First-principles data

With r2SCAN+SOC, we obtain for Nb<sub>2</sub>Pt (space group I4/mcm) (+0.8% biaxial strain in the (001) plane) an electronic DOS in a window of about ±0.2 eV centered on the Fermi energy of 0.834 states/eV per atom, an elastic strain energy of 3.086 meV/atom and an average in-plane stress (tensile positive) of 3.496 GPa.
With HSE06, we obtain for CoAl2S4 (space group Fd-3m) a calculated bandgap of 2.4 eV.
Calculations on NNb<sub>2</sub>O<sub>5</sub>Y (space group P1) with r2SCAN yield a hull distance of 65 meV/atom, a cohesive energy (E<sub>coh</sub>) of 6.90 eV/atom and a density ρ of 5.55 g/cm^3.
Calculations on Al<sub>3</sub>Ni<sub>2</sub>V(110) surface (space group P4/mmm) (7.8 Å film) with rMS-RPBEl yield a WF of 4.5 eV.
Calculations on Mg on Cu's site in Cu2MgSiS4 (space group Pmn21) (in the growth that favours it most) with r2SCAN with HSE06 band edges (remark: further charges may be stable) yield a formation energy at the VBM for charge state +1 of -0.21 eV and a formation energy at the VBM for charge state -1 of 5.46 eV.
Calculations on SiO2(100) [I-42d] on cubic Cs2PtCl6(100), fit 3 with r2SCAN+rVV10 yield a shortest interatomic distance across the interface of 2.16 angstrom.
Calculations on HfS<sub>2</sub>Se<sub>2</sub>Ti (space group Pm) with r2SCAN+D3(BJ) yield a mean atomic volume of 22 Å^3/atom.
Calculations on MgSn<sub>2</sub>Zn (space group P4/mmm) with r2SCAN yield a DOS at E<sub>F</sub> of 0.38 per eV per atom.